Calculated properties

crystal	symmetry	theory	remark	K/G	longitudinal speed of sound [km/s]	S-wave velocity V_S [km/s]	mean sound velocity v_m [km/s]	θ_D [K]	κ_L,min [W m-1 K-1]
orthorhombic AlCs₂F₅	Pmn2₁	r²SCAN	-	2.37	3.05	1.58	1.77	197	0.48
SrLaAgS3	Pnma	r2SCAN+rVV10	-	1.92	4.26	2.36	2.63	269	0.59
orthorhombic NiK₂As₂	Cmcm	r2SCAN+rVV10	-	1.76	3.56	2.02	2.25	227	0.49
triclinic Cr₂AgO₆	P-1	r2SCAN+U	-	2.03	3.22	1.76	1.96	237	0.62
cubic Cr₄MnAgSe₈	F-43m	r²SCAN	metallic, and in good metals electrons carry most of the heat	3.44	4.29	1.96	2.21	236	0.59
tetragonal Al₃CaLiN₄	I4₁/a	r²SCAN	-	1.54	8.97	5.29	5.86	783	2.2
orthorhombic AuPd₅	Cmmm	r²SCAN	metallic, and in good metals electrons carry most of the heat	3.78	4.28	1.89	2.13	256	0.73
L12 PbPt₃	-	r²SCAN	metallic, and in good metals electrons carry most of the heat	4.11	3.64	1.56	1.76	204	0.57
tetragonal Pr₅B₂C₅	P4/ncc	r²SCAN	metallic, and in good metals electrons carry most of the heat	1.66	5.28	3.05	3.39	389	0.94
orthorhombic Ir₄MgB₃	Pmmm	r²SCAN	metallic, and in good metals electrons carry most of the heat	2.16	5.27	2.82	3.15	412	1.2
orthorhombic Pt₅Sc₆	Immm	r²SCAN	metallic, and in good metals electrons carry most of the heat	3.03	4.25	2.04	2.29	256	0.65
Nb3Te2	P21/m	r²SCAN	metallic, and in good metals electrons carry most of the heat	1.94	4.42	2.45	2.73	287	0.65
tetragonal Pd₆MnTi	P4/mmm	r²SCAN	metallic, and in good metals electrons carry most of the heat	2.66	5.03	2.51	2.82	342	0.93
Mn2SnCl6	P-31m	r2SCAN+U+rVV10	-	2.95	4.30	2.08	2.34	238	0.55
Cu2NiSiS4	Fmm2	r²SCAN	-	2.36	5.79	3.01	3.37	387	0.98
tetragonal Bi₄GaCa₂	I4/mmm	r2SCAN+rVV10	metallic, and in good metals electrons carry most of the heat	2.28	3.02	1.59	1.78	169	0.35
ZrPt	Cmcm	r²SCAN	metallic, and in good metals electrons carry most of the heat	3.02	4.54	2.18	2.45	273	0.69
Sc4IrAg3	P4/mmm	r²SCAN	metallic, and in good metals electrons carry most of the heat	4.03	4.25	1.83	2.07	231	0.62
tetragonal InPd₆W	P4/mmm	r²SCAN	metallic, and in good metals electrons carry most of the heat	2.48	4.81	2.46	2.76	330	0.87
ErMn4Al8	I4/mmm	r²SCAN	metallic, and in good metals electrons carry most of the heat	1.16	6.47	4.10	4.51	540	1.3
Ca5RhPd4	P4/mmm	r²SCAN	metallic, and in good metals electrons carry most of the heat	2.70	4.09	2.04	2.29	247	0.60
tetragonal Au₅ScY₄	P4/mmm	r²SCAN	metallic, and in good metals electrons carry most of the heat	2.76	3.76	1.86	2.09	221	0.53
tetragonal CoCs₃Cl₅	I4/mcm	r2SCAN+U+rVV10	-	1.75	2.87	1.64	1.82	168	0.33
cubic IrMg₃Ba	Pm-3m	r²SCAN	metallic, and in good metals electrons carry most of the heat	2.45	3.91	2.01	2.25	223	0.49
tetragonal SrGe₂P₂	P4₂mc	r²SCAN	-	1.80	4.85	2.74	3.04	316	0.70
tetragonal ZnMn₂	I4/mmm	r²SCAN	metallic, and in good metals electrons carry most of the heat	1.65	4.68	2.71	3.01	369	0.96
MgPtGa3	I4mm	r²SCAN	metallic, and in good metals electrons carry most of the heat	3.23	3.94	1.84	2.07	237	0.63
NiAs-type MgSe	P6₃/mmc	r²SCAN	-	1.76	5.27	3.00	3.33	362	0.84
Ba2PtSi3	Pmm2	r²SCAN	metallic, and in good metals electrons carry most of the heat	1.72	4.43	2.53	2.81	284	0.61
tetragonal ZnAuAg₂	I4/mmm	r²SCAN	metallic, and in good metals electrons carry most of the heat	4.90	3.48	1.39	1.58	185	0.54
Ba5SrAu5	C2/m	r²SCAN	metallic, and in good metals electrons carry most of the heat	2.22	2.46	1.30	1.46	128	0.24
Fe2Ga3	P-3m1	r²SCAN	metallic, and in good metals electrons carry most of the heat	1.80	5.09	2.88	3.20	389	1.0